{"compound": "RuPSe", "space_group": "#14", "method": "hybrid DFT (HSE06)", "theoretical energy band gap [eV]": 2.03}
{"compound": "HfSSe", "space_group": "#8", "system": "free-standing 2D crystal, number of layers: 2", "method": "PBE+D3(BJ)", "cleavage energy E_cl [J/m²]": 0.42}
{"compound": "Li3BiSeBr4", "space_group": "R3m", "method": "r2SCAN+D4", "electron DOS mass [m0]": 0.71, "smallest splitting between the lowest and next conduction bands near the conduction band minimum [eV]": 1.20, "minimum directional electron effective mass [m0]": 0.28, "effective electron mass m_n* in the direction of largest mass [m0]": 48.36, "energy separation to the next conduction band at the CBM [eV]": 1.30, "hole DOS mass [m0]": 4.30}
{"compound": "BGaAl2N4", "space_group": "#82", "method": "PET-OMat-S (machine-learned potential)", "E_form [eV per atom]": -1.00}
{"compound": "LiVOF3", "space_group": "P21", "method": "r2SCAN+U", "D_calc [g/cc]": 3.12}
{"compound": "InSc2YN4 (1 0 0) surface", "space_group": "#119", "system": "film 6.9 angstroms in thickness", "method": "PW91", "theoretical smallest valence-to-conduction band gap at the same k-point [eV]": 0.885}
{"compound": "potassium hexahydridoplatinate(IV)", "space_group": "#225", "method": "DFT-PBE", "cell volume per atom [Å3/atom]": 15.4}
{"compound": "RhZnF7", "space_group": "#74", "method": "DFT-PBE", "D_calc [g/cc]": 3.23, "energy above the lowest-energy combination of other phases [meV per atom]": -15, "cohesive energy (E_coh) [eV per atom]": 3.36}